PET-OMat-S (machine-learned potential) run on Sc4Au4SnGe3 (P-43m) finished: unit-cell volume = 255.5 Å³, number of formula units Z = 1
DFT-PBEsol run on Ga3Ge (C2/m) finished: unit-cell volume = 291.6 Å³, number of atoms in the cell = 16
DFT (LDA) run on RuFeS4 (P2/m) finished: volume of the conventional unit cell = 82.62 Å³, number of atoms in the cell = 6, volume per atom = 13.77 Å³
DFT-r2SCAN run on Ba4Al2Hf2O11 (P63/mmc) finished: unit cell volume = 1100 Å³, number of atoms in the cell = 76
r²SCAN+SOC run on K4Mg4As2BiSb (I4mm) finished: cell volume V = 713.1 Å³, number of atoms in the cell = 24
r²SCAN+SOC run on Zr5Ru (Cmmm) finished: volume of the conventional unit cell = 255.7 Å³, number of atoms in the cell = 12
MACE-MPA-0+D3(BJ) (machine-learned potential) run on Sc5InN6 (C2/m) finished: conventional cell volume = 273.2 Å³, number of formula units Z = 2, volume per atom = 11.38 Å³
PBE+U run on Sr2VCrO5 (Ima2) finished: unit-cell volume (Z = 4) = 509.8 Å³